{"compound": "UBr₂F₂", "space_group": "C2/m, monoclinic", "method": "r²SCAN+rVV10 shifted to the HSE06 gap", "refractive index n (λ → ∞)": 1.78, "optical permittivity ε_opt": 3.17, "RI at 589 nm": 1.83, "Δn (long-wavelength limit)": 0.309, "589 nm birefringence": 0.352, "constringence": 20}
{"compound": "BiCu2AlS4", "space_group": "I-42m", "method": "r²SCAN shifted to the HSE06 gap+SOC", "refractive index n (λ → ∞)": 2.99, "optical permittivity ε_opt": 8.92, "RI at 589 nm": 2.83, "Δn (long-wavelength limit)": 0.298, "589 nm birefringence": 0.341, "direct absorption onset at α = 1 μm⁻¹ [eV]": 1.32}